First-principles data

| formula | space group | method | result |
|---|---|---|---|
| beta-HgS | F-43m, cubic | r2SCAN+rVV10 | N(EF) including spin-orbit coupling 0.00 per eV per atom |
| Ba2Ir2GaSn3 | Cm, monoclinic | r2SCAN | N(EF) including spin-orbit coupling 0.57 per eV per atom |
| CeSbTe | P4/nmm, tetragonal | r2SCAN+rVV10 | N(EF) including spin-orbit coupling 0.66 per eV per atom |
| SrLa2Pt2 | P4/mbm, tetragonal | r2SCAN | N(EF) including spin-orbit coupling 0.82 per eV per atom |
| LaMgNiSn2 | P4/nmm | r2SCAN | N(EF) including spin-orbit coupling 0.37 per eV per atom |
| CrTi3Te8 | R-3m, rhombohedral | r2SCAN+rVV10 | N(EF) including spin-orbit coupling 0.27 per eV per atom |
| Mo2Rh3Ir3 | Amm2, orthorhombic | r2SCAN | N(EF) including spin-orbit coupling 0.67 per eV per atom |
| Sc4Pd2PtZn | R-3m | r2SCAN | N(EF) including spin-orbit coupling 0.69 per eV per atom |
| Zr3TaTe8 | R-3m, rhombohedral | r2SCAN+rVV10 | N(EF) including spin-orbit coupling 0.41 per eV per atom |
| La2Mg4NiAu | Amm2 | r2SCAN | N(EF) including spin-orbit coupling 0.50 per eV per atom |
| TiRhIr4 | Cmmm, orthorhombic | r2SCAN | N(EF) including spin-orbit coupling 0.85 per eV per atom; atomisation energy per atom including spin-orbit effects 6.39 eV atom⁻¹ |
| Ba2MnSnSe5 | Cmc21, orthorhombic | r2SCAN+rVV10 | N(EF) including spin-orbit coupling 0.14 per eV per atom |
| BaAg2U2S7 | I4/mmm, tetragonal | r2SCAN+rVV10 | N(EF) including spin-orbit coupling 0.20 per eV per atom |
| Ta6Ni16Si7 | Fm-3m | r2SCAN | N(EF) including spin-orbit coupling 0.60 per eV per atom; atomisation energy per atom including spin-orbit effects 5.82 eV atom⁻¹ |
| CaY2Au3In3 | Amm2, orthorhombic | r2SCAN | N(EF) including spin-orbit coupling 0.45 per eV per atom |
| ZnIn6Sn | C2/m, monoclinic | r2SCAN | N(EF) including spin-orbit coupling 0.43 per eV per atom |
| TaNi2Al5 | I4/mmm, tetragonal | r2SCAN | N(EF) including spin-orbit coupling 0.28 per eV per atom; atomisation energy per atom including spin-orbit effects 4.82 eV atom⁻¹ |
| KSrIrO3 | C2/m, monoclinic | r2SCAN | N(EF) including spin-orbit coupling 0.21 per eV per atom |
| Hf4Co3Ir | R-3m | r2SCAN | N(EF) including spin-orbit coupling 0.36 per eV per atom; atomisation energy per atom including spin-orbit effects 6.15 eV atom⁻¹ |
| TaMnB | P-62m, hexagonal | r2SCAN | N(EF) including spin-orbit coupling 0.36 per eV per atom; atomisation energy per atom including spin-orbit effects 6.22 eV atom⁻¹ |
| HfMnSi | P-62m, hexagonal | r2SCAN | N(EF) including spin-orbit coupling 0.35 per eV per atom; atomisation energy per atom including spin-orbit effects 5.35 eV atom⁻¹ |
| Hf4PdAu | P4/mmm, tetragonal | r2SCAN | N(EF) including spin-orbit coupling 0.63 per eV per atom |
| Cu3Au8In2 | Cmmm, orthorhombic | r2SCAN | N(EF) including spin-orbit coupling 0.31 per eV per atom |
| MgPdAu6 | Fmmm, orthorhombic | r2SCAN | N(EF) including spin-orbit coupling 0.31 per eV per atom |
| La3Th2UN6 | C2/m, monoclinic | r2SCAN | N(EF) including spin-orbit coupling 0.35 per eV per atom |